Calculated properties

r2SCAN meta-GGA gives HfTaPt10 [C2/m] (-2% biaxial strain in the (001) plane) a min. optical phonon freq. at Γ (imag. as negative) of 69.69 cm^-1.
r²SCAN+D3(BJ) predicts that rhombohedral diantimony tritelluride (+1.6% [1-100] uniaxial strain) has a min. optical phonon freq. at Γ (imag. as negative) of 47.50 cm^-1.
rev-vdW-DF2 gives orthorhombic tin(II) oxide [Pmn2<sub>1</sub>] (+1.2% shear deformation between [100] and [001]) (remark: doubtful: it relaxed to a cell whose proportions differ from the given one's by over 8%) a min. optical phonon freq. at Γ (imag. as negative) of 87.12 cm^-1.
GGA-PBEsol predicts that tetragonal zirconium iron nickel silicide ZrFeNiSi<sub>2</sub> [I-4m2] has a min. optical phonon freq. at Γ (imag. as negative) of 168.0 cm^-1.
PET-MAD-S 1.6 (machine-learned potential) predicts that tetragonal Fr<sub>2</sub>AsCl<sub>5</sub> [I4mm] has a min. optical phonon freq. at Γ (imag. as negative) of 48.27 cm^-1.
GGA-PBEsol predicts that rhombohedral Al<sub>4</sub>P<sub>3</sub>Sb [R3m] (+1.2% [0001] uniaxial strain) has a min. optical phonon freq. at Γ (imag. as negative) of 52.83 cm^-1, a lattice thermal conductivity at room temperature, averaged over x, y and z of 23.05 W/mK, a κ<sub>lat</sub> ⊥ c at room temperature of 30.11 W/mK and an isotropic average of the lattice thermal conductivity tensor at room temperature in the absence of isotopic disorder of 23.24 W/mK.
GGA-PBEsol gives Cs2AgAlCl6 [Fm-3m] (on the lattice of Cs2KAlCl6) a min. optical phonon freq. at Γ (imag. as negative) of -29.74 cm^-1, a mean electronic dielectric constant ε<sub>∞</sub> of 3.283, a polarization-averaged long-wavelength refractive index of 1.812 and a n<sub>e</sub> − n<sub>o</sub> of 0.000.
HSE06 hybrid DFT gives tetragonal intermetallic ZrVGa [P4/nmm] (using the ZrVSi cell parameters) a min. optical phonon freq. at Γ (imag. as negative) of 116.6 cm^-1.
r2SCAN meta-GGA predicts that tetragonal In<sub>5</sub>P<sub>2</sub>As<sub>3</sub> [I-4m2] has a min. optical phonon freq. at Γ (imag. as negative) of 46.09 cm^-1.
PET-MAD-S 1.6 (machine-learned potential) gives trigonal cadmium zirconium nitride CdZrN<sub>2</sub> [P3m1] a min. optical phonon freq. at Γ (imag. as negative) of 72.58 cm^-1.
GGA-PBEsol gives monoclinic Sc<sub>4</sub>SbTe<sub>4</sub> [C2/m] (-2% [001] uniaxial strain) a min. optical phonon freq. at Γ (imag. as negative) of 61.96 cm^-1.
r2SCAN meta-GGA gives orthorhombic LiK<sub>2</sub>I<sub>2</sub>Br [Immm] a min. optical phonon freq. at Γ (imag. as negative) of -130.8 cm^-1, a mean electronic dielectric constant ε<sub>∞</sub> of 2.845 and a polarization-averaged long-wavelength refractive index of 1.687.
GGA-PBEsol predicts that B11 AuTi (+0.8% [001] uniaxial strain) has a min. optical phonon freq. at Γ (imag. as negative) of 104.1 cm^-1.
PET-MAD-S 1.6+D3(BJ) (machine-learned potential) predicts that rhombohedral copper tin bromide Cu<sub>2</sub>SnBr<sub>6</sub> [R-3] (external pressure of 8 GPa) has a min. optical phonon freq. at Γ (imag. as negative) of 35.50 cm^-1.
HSE06 hybrid DFT gives hexagonal rubidium actinium selenide RbAcSe<sub>2</sub> [P6<sub>3</sub>/mmc] a min. optical phonon freq. at Γ (imag. as negative) of 24.38 cm^-1.
HSE06 hybrid DFT gives W3Cu2 [I4/mmm] a min. optical phonon freq. at Γ (imag. as negative) of 104.4 cm^-1.
r²SCAN+D3(BJ) gives SnWMoS6 [Cm] (+1% uniaxial strain along [010]) a min. optical phonon freq. at Γ (imag. as negative) of 44.38 cm^-1.
r2SCAN meta-GGA predicts that SrSnO3 [Cmcm] (+1.6% uniaxial strain along [100]) has a min. optical phonon freq. at Γ (imag. as negative) of 91.74 cm^-1, a mean electronic dielectric constant ε<sub>∞</sub> of 3.978 and a polarization-averaged long-wavelength refractive index of 1.994.
r²SCAN+D3(BJ) predicts that tetragonal Li<sub>2</sub>NaBrI<sub>2</sub> [I4/mmm] has a min. optical phonon freq. at Γ (imag. as negative) of 50.12 cm^-1, a mean electronic dielectric constant ε<sub>∞</sub> of 3.473, a polarization-averaged long-wavelength refractive index of 1.863 and a n<sub>e</sub> − n<sub>o</sub> of -0.019.
GGA-PBEsol predicts that rhombohedral Al<sub>2</sub>In<sub>3</sub>NAs<sub>4</sub> [R3m] has a min. optical phonon freq. at Γ (imag. as negative) of 31.85 cm^-1.
r2SCAN meta-GGA gives tetragonal indium aluminum germanide InAlGe<sub>2</sub> [P4/mmm] (using the InAlSn<sub>2</sub> cell parameters) a min. optical phonon freq. at Γ (imag. as negative) of -34.47 cm^-1.
PET-MAD-S 1.6 (machine-learned potential) predicts that orthorhombic intermetallic Hf<sub>5</sub>Au [Cmmm] (remark: doubtful: it relaxed to a cell whose proportions differ from the given one's by over 8%) has a min. optical phonon freq. at Γ (imag. as negative) of 66.46 cm^-1.
GGA-PBEsol gives Ag2CaSrCl6 [R3] a min. optical phonon freq. at Γ (imag. as negative) of 46.97 cm^-1, a mean electronic dielectric constant ε<sub>∞</sub> of 3.495, a polarization-averaged long-wavelength refractive index of 1.869 and a n<sub>e</sub> − n<sub>o</sub> of 0.006.
MACE-MPA-0 (machine-learned potential) predicts that tetragonal CdNa<sub>2</sub>GeS<sub>4</sub> [I-4] has a min. optical phonon freq. at Γ (imag. as negative) of 72.89 cm^-1.